First-principles data

r²SCAN+rVV10 run on C11H15NO2 (space group P2_1, #4) finished: field gradient Vzz (N) = -10.5 ×10²¹ V/m², field gradient's asymmetry (N) = 0.08, quadrupole coupling size (N) = 5.20 MHz, highest NQR line (N) = 4.00 MHz
r²SCAN+rVV10 run on C13H9NO6 (space group P-1, #2) finished: field gradient Vzz (N) = -2.39 ×10²¹ V/m², field gradient's asymmetry (N) = 0.11, quadrupole coupling size (N) = 1.18 MHz, highest NQR line (N) = 0.920 MHz